Computed values

r²SCAN+rVV10 gives a (0001) slab of bismuth selenide Bi2Se (No. 164) (terminated by Bi over Bi and Se) a cleavage energy of 32.1 meV/Å² and a tensile surface stress averaged over directions of 0.8 N/m. r²SCAN+rVV10 gives the (100) surface of CoPtTe4 (P2/m) (ending in 2 Te over CoPt) a cleavage energy of 41.4 meV/Å² and a tensile surface stress averaged over directions of 1.1 N/m. r²SCAN+rVV10 predicts that the AgTaO(SeO3)2 (100) surface (No. 63) (terminated by Se over O) has a cleavage energy of 39.3 meV/Å² and a tensile surface stress averaged over directions of 0.2 N/m. r²SCAN+rVV10 predicts that a (010) slab of Ge2O3(SO4) (No. 31) (terminated by O (out of 3 O) over S, 2 O (out of 3 O) and O) has a cleavage energy of 14.0 meV/Å², a filled surface states above valence top of 0.26 eV and a tensile surface stress averaged over directions of 0.2 N/m.